Simulation summary

hexagonal Ti₂SnB (P6₃/mmc); r2SCAN meta-GGA; magnetic moment per formula unit 0.00 μB
trigonal CsAu₃Se₂ (P3̄m1); HSEsol; magnetic moment per formula unit 0.00 μB